Within r²SCAN+rVV10, Na2CdS2 (space group Pnma) is found to have a cell volume V of 468.0 Å³ and a number of formula units Z of 4.
Within revPBE0, HgAg2SiSTe3 (space group Cm, No. 8) is found to have a unit-cell volume (Z = 2) of 491.5 Å³.
Ca3N2 (space group P63/mmc, No. 194) was studied in r²SCAN, where its volume of the conventional unit cell equals 191.1 Å³ and its number of formula units Z equals 2.
Within HSE, HfCaO3 (space group R-3c, No. 167) is found to have a unit cell volume (hexagonal axes) of 384.8 Å³, a number of formula units Z of 6 and a volume per atom of 12.83 Å³.